DFT results

When La1 Pu2 Rb3 S6 (#12) is calculated with r²SCAN+rVV10, the net magnetic moment is 10.00 μB/formula unit.